compound  symmetry  system  method  remark  result  experiment
cubic BaFeO3  Pm-3m, #221  -  r²SCAN+U  -  calculated band gap 0.00 eV  -
monoclinic Cu2MgIn2S5  Cm, #8  -  DFT (r2SCAN)  -  volume 21.5 Å³ per atom  -
Ge0.867Zn0.133Te  R3m, #160  random mixed crystal  hybrid DFT (HSE06)  -  calculated band gap 0.95 eV  -
β-ZnB4O7 (1 1 0)  -  top layer BO, then 3 O, from the bulk band edges  hybrid DFT (HSE06)  -  surface ionization energy 8.32 eV  -
tetragonal YCu3P  I4mm, #107  -  DFT (r2SCAN)  -  lowest optical phonon at the zone centre (negative if imaginary) 118.7 cm⁻¹  -
MgPtAu2O4  P2/m  (11-1) surface, ending in 2 O over MgPtAu2, from the bulk band edges  DFT (r2SCAN)  -  surface ionization energy 5.18 eV  -
CsK2I3  P-3m1  -  WC  without LO-TO splitting  highest zone-center phonon 122 cm⁻¹  -
Y4NiGa3  Imm2  on the lattice of Y4PtGa3  DFT (r2SCAN)  -  mean distance to the nearest neighbour 2.800 Å; mean distance from the Ni site to its 9 nearest neighbours 2.928 Å  -
Ba2Mg4AuGe3  P-4m2  -  DFT (r2SCAN)  -  interband ε2 (0.5 eV) 16; interband ε2 (0.75 eV) 18; interband ε2 (1 eV) 32; interband ε2 (1.25 eV) 18; interband ε2 (1.5 eV) 14; interband ε2 (2 eV) 11  -
CrB-type NiB(010) on tetragonal TaP(001)  -  -  r²SCAN+rVV10  -  shortest distance across 2.41 Å; contact potential 0.580 eV  -
frohbergite (FeTe2)  -  at p = 3 GPa  PBEsol+DMFT  -  calculated band gap 0.00 eV  FeTe2 (Pnnm) at ambient pressure: band gap 0.92 eV (thermal gap)
triclinic Cr6O11  P-1, #2  -  r²SCAN+U  -  resistivity times mean free path along worst axis 74.5 ×10⁻¹⁶ Ω m²; spin polarisation of current 100 %  -